DFT results

When NiInTe2 in I-42d is calculated with r2SCAN+rVV10, the ΔE_hull is 98 meV/atom, the cohesive energy (E_coh) is 3.37 eV atom⁻¹, the DOS(E_F) is 0.53 per eV per atom, the Sommerfeld constant without mass enhancement is 4.96 mJ/(mol K²), the volumetric mass density is 6.23 g/cm³ and the DFT+SOC formation energy is -0.220 eV atom⁻¹. We ran r2SCAN on HfZr2Co4As4 in Pm and found that its ΔE_hull is 81 meV/atom, its cohesive energy (E_coh) is 5.04 eV atom⁻¹, its DOS(E_F) is 0.37 per eV per atom, its Sommerfeld constant without mass enhancement is 9.7 mJ/(mol K²), its volumetric mass density is 8.50 g/cm³ and its DFT+SOC formation energy is -0.666 eV atom⁻¹. We ran r2SCAN on VCr3Ir12 in P4/mmm and found that its ΔE_hull is 6 meV/atom, its cohesive energy (E_coh) is 6.61 eV atom⁻¹, its DOS(E_F) is 0.68 per eV per atom, its Sommerfeld constant without mass enhancement is 25.8 mJ/(mol K²), its volumetric mass density is 18.9 g/cm³ and its DFT+SOC formation energy is -0.321 eV atom⁻¹. We ran r2SCAN on La4Ag3Ga in P4/mmm and found that its ΔE_hull is 18 meV/atom, its cohesive energy (E_coh) is 3.75 eV atom⁻¹, its DOS(E_F) is 0.70 per eV per atom, its Sommerfeld constant without mass enhancement is 13.12 mJ/(mol K²) and its volumetric mass density is 7.15 g/cm³. When Zr4Pd7Ga6 in Im-3m is calculated with r2SCAN, the ΔE_hull is 40 meV/atom, the cohesive energy (E_coh) is 4.76 eV atom⁻¹, the DOS(E_F) is 0.51 per eV per atom, the Sommerfeld constant without mass enhancement is 20.6 mJ/(mol K²) and the volumetric mass density is 8.99 g/cm³. We ran r2SCAN on Ba3Pt8Au in R3m and found that its ΔE_hull is 69 meV/atom, its cohesive energy (E_coh) is 5.23 eV atom⁻¹, its DOS(E_F) is 0.67 per eV per atom, its Sommerfeld constant without mass enhancement is 19.1 mJ/(mol K²), its volumetric mass density is 14.83 g/cm³ and its DFT+SOC formation energy is -0.602 eV atom⁻¹. When Ag2Cr3TaS8 in Pm is calculated with r2SCAN, the ΔE_hull is 49 meV/atom, the cohesive energy (E_coh) is 4.25 eV atom⁻¹, the DOS(E_F) is 0.21 per eV per atom, the Sommerfeld constant without mass enhancement is 6.9 mJ/(mol K²), the volumetric mass density is 4.83 g/cm³ and the DFT+SOC formation energy is -0.839 eV atom⁻¹. When LaHfIr2Al in I-4m2 is calculated with r2SCAN, the ΔE_hull is 10 meV/atom, the cohesive energy (E_coh) is 6.57 eV atom⁻¹, the DOS(E_F) is 0.65 per eV per atom, the Sommerfeld constant without mass enhancement is 7.60 mJ/(mol K²), the volumetric mass density is 11.74 g/cm³ and the DFT+SOC formation energy is -0.942 eV atom⁻¹. When LaNiBi2 in P4/nmm is calculated with r2SCAN+rVV10, the ΔE_hull is 25 meV/atom, the cohesive energy (E_coh) is 4.20 eV atom⁻¹, the DOS(E_F) is 0.73 per eV per atom, the Sommerfeld constant without mass enhancement is 6.88 mJ/(mol K²), the volumetric mass density is 9.88 g/cm³ and the DFT+SOC formation energy is -0.622 eV atom⁻¹. When Ta6Cr7 in R-3m is calculated with r2SCAN, the ΔE_hull is 63 meV/atom, the cohesive energy (E_coh) is 5.49 eV atom⁻¹, the DOS(E_F) is 0.79 per eV per atom, the Sommerfeld constant without mass enhancement is 24.2 mJ/(mol K²), the volumetric mass density is 12.72 g/cm³ and the DFT+SOC formation energy is 0.053 eV atom⁻¹. We ran r2SCAN on VWNi6 in Pmm2 and found that its ΔE_hull is 1 meV/atom, its cohesive energy (E_coh) is 5.21 eV atom⁻¹, its DOS(E_F) is 0.66 per eV per atom, its Sommerfeld constant without mass enhancement is 12.40 mJ/(mol K²), its volumetric mass density is 10.84 g/cm³ and its DFT+SOC formation energy is -0.142 eV atom⁻¹. We ran r2SCAN on Ni2RhIr2 in C2/m and found that its ΔE_hull is 32 meV/atom, its cohesive energy (E_coh) is 5.79 eV atom⁻¹, its DOS(E_F) is 1.09 per eV per atom, its Sommerfeld constant without mass enhancement is 12.85 mJ/(mol K²), its volumetric mass density is 15.81 g/cm³ and its DFT+SOC formation energy is 0.000 eV atom⁻¹. We ran r2SCAN on V5Mo4Au in P4/mmm and found that its ΔE_hull is 34 meV/atom, its cohesive energy (E_coh) is 5.03 eV atom⁻¹, its DOS(E_F) is 0.64 per eV per atom, its Sommerfeld constant without mass enhancement is 15.1 mJ/(mol K²), its volumetric mass density is 9.48 g/cm³ and its DFT+SOC formation energy is -0.108 eV atom⁻¹. We ran r2SCAN on Sr2Al2Ge3 in C2/m and found that its ΔE_hull is 29 meV/atom, its cohesive energy (E_coh) is 3.73 eV atom⁻¹, its DOS(E_F) is 0.33 per eV per atom, its Sommerfeld constant without mass enhancement is 5.53 mJ/(mol K²) and its volumetric mass density is 4.23 g/cm³. When ZrTi6Mo2 in P-3m1 is calculated with r2SCAN, the ΔE_hull is 80 meV/atom, the cohesive energy (E_coh) is 4.98 eV atom⁻¹, the DOS(E_F) is 1.11 per eV per atom, the Sommerfeld constant without mass enhancement is 23.58 mJ/(mol K²) and the volumetric mass density is 6.06 g/cm³. When cubic perovskite BaRuO3 in Pm-3m is calculated with r2SCAN, the ΔE_hull is 31 meV/atom, the cohesive energy (E_coh) is 5.39 eV atom⁻¹, the DOS(E_F) is 0.25 per eV per atom, the Sommerfeld constant without mass enhancement is 2.90 mJ/(mol K²) and the volumetric mass density is 7.35 g/cm³. When VTe4 in P4/nbm is calculated with r2SCAN+rVV10, the ΔE_hull is 112 meV/atom, the cohesive energy (E_coh) is 3.21 eV atom⁻¹, the DOS(E_F) is 0.20 per eV per atom, the Sommerfeld constant without mass enhancement is 2.35 mJ/(mol K²), the volumetric mass density is 6.57 g/cm³ and the DFT+SOC formation energy is -0.213 eV atom⁻¹. When Ca2AgIn7 in P-4m2 is calculated with r2SCAN, the ΔE_hull is 64 meV/atom, the cohesive energy (E_coh) is 2.69 eV atom⁻¹, the DOS(E_F) is 0.20 per eV per atom, the Sommerfeld constant without mass enhancement is 4.8 mJ/(mol K²) and the volumetric mass density is 6.16 g/cm³. When Ba6RhCuAu2 in R3 is calculated with r2SCAN, the ΔE_hull is 69 meV/atom, the cohesive energy (E_coh) is 3.20 eV atom⁻¹, the DOS(E_F) is 0.52 per eV per atom, the Sommerfeld constant without mass enhancement is 12.1 mJ/(mol K²), the volumetric mass density is 5.51 g/cm³ and the DFT+SOC formation energy is -0.349 eV atom⁻¹. We ran r2SCAN+rVV10 on Tl8Po3 in C2/m and found that its ΔE_hull is 31 meV/atom, its cohesive energy (E_coh) is 2.55 eV atom⁻¹, its DOS(E_F) is 0.24 per eV per atom, its Sommerfeld constant without mass enhancement is 6.4 mJ/(mol K²), its volumetric mass density is 10.56 g/cm³ and its DFT+SOC formation energy is -0.127 eV atom⁻¹. We ran r2SCAN on SrYS2 in R-3m and found that its ΔE_hull is 29 meV/atom, its cohesive energy (E_coh) is 5.29 eV atom⁻¹, its DOS(E_F) is 0.35 per eV per atom, its Sommerfeld constant without mass enhancement is 3.32 mJ/(mol K²) and its volumetric mass density is 4.20 g/cm³. We ran r2SCAN+rVV10 on La4PtSe2S in P2/m and found that its ΔE_hull is 33 meV/atom, its cohesive energy (E_coh) is 5.97 eV atom⁻¹, its DOS(E_F) is 0.58 per eV per atom, its Sommerfeld constant without mass enhancement is 10.96 mJ/(mol K²), its volumetric mass density is 7.09 g/cm³ and its DFT+SOC formation energy is -2.025 eV atom⁻¹. When NiPdZn2 in P4/mmm is calculated with r2SCAN, the ΔE_hull is 21 meV/atom, the cohesive energy (E_coh) is 3.33 eV atom⁻¹, the DOS(E_F) is 0.29 per eV per atom, the Sommerfeld constant without mass enhancement is 2.76 mJ/(mol K²) and the volumetric mass density is 9.63 g/cm³. When CuSc2Se4 in Fd-3m is calculated with r2SCAN, the ΔE_hull is 51 meV/atom, the cohesive energy (E_coh) is 4.57 eV atom⁻¹, the DOS(E_F) is 0.38 per eV per atom, the Sommerfeld constant without mass enhancement is 6.30 mJ/(mol K²) and the volumetric mass density is 4.84 g/cm³. When HgNb2Te4 in P3m1 is calculated with r2SCAN+rVV10, the ΔE_hull is 39 meV/atom, the cohesive energy (E_coh) is 3.90 eV atom⁻¹, the DOS(E_F) is 0.21 per eV per atom, the Sommerfeld constant without mass enhancement is 3.50 mJ/(mol K²), the volumetric mass density is 7.30 g/cm³ and the DFT+SOC formation energy is -0.415 eV atom⁻¹. We ran r2SCAN+U on Ag5Co3F12 in P-62m and found that its ΔE_hull is 11 meV/atom, its DOS(E_F) is 0.60 per eV per atom, its Sommerfeld constant without mass enhancement is 28.2 mJ/(mol K²) and its volumetric mass density is 5.87 g/cm³. When Hf4TiZn3 in P4/mmm is calculated with r2SCAN, the ΔE_hull is 47 meV/atom, the cohesive energy (E_coh) is 4.49 eV atom⁻¹, the DOS(E_F) is 0.66 per eV per atom, the Sommerfeld constant without mass enhancement is 12.40 mJ/(mol K²), the volumetric mass density is 10.84 g/cm³ and the DFT+SOC formation energy is -0.174 eV atom⁻¹. We ran r2SCAN on Ta2RhPt in P4/mmm and found that its ΔE_hull is 0.0 meV/atom, its cohesive energy (E_coh) is 7.39 eV atom⁻¹, its DOS(E_F) is 0.62 per eV per atom, its Sommerfeld constant without mass enhancement is 5.80 mJ/(mol K²), its volumetric mass density is 17.29 g/cm³ and its DFT+SOC formation energy is -0.630 eV atom⁻¹. When MgIn6Bi2 in C2/c is calculated with r2SCAN+rVV10, the ΔE_hull is 65 meV/atom, the cohesive energy (E_coh) is 2.54 eV atom⁻¹, the DOS(E_F) is 0.41 per eV per atom, the Sommerfeld constant without mass enhancement is 8.73 mJ/(mol K²), the volumetric mass density is 7.69 g/cm³ and the DFT+SOC formation energy is -0.001 eV atom⁻¹. When Ba2Pd2Ga in Fdd2 is calculated with r2SCAN, the ΔE_hull is 20 meV/atom, the cohesive energy (E_coh) is 3.66 eV atom⁻¹, the DOS(E_F) is 0.65 per eV per atom, the Sommerfeld constant without mass enhancement is 7.65 mJ/(mol K²) and the volumetric mass density is 6.92 g/cm³. We ran r2SCAN on SrY5In6 in Immm and found that its ΔE_hull is 34 meV/atom, its cohesive energy (E_coh) is 3.64 eV atom⁻¹, its DOS(E_F) is 0.47 per eV per atom, its Sommerfeld constant without mass enhancement is 13.4 mJ/(mol K²) and its volumetric mass density is 6.18 g/cm³. We ran r2SCAN on CaLa2Pd in Cmcm and found that its ΔE_hull is 55 meV/atom, its cohesive energy (E_coh) is 3.90 eV atom⁻¹, its DOS(E_F) is 0.89 per eV per atom, its Sommerfeld constant without mass enhancement is 8.40 mJ/(mol K²) and its volumetric mass density is 5.42 g/cm³.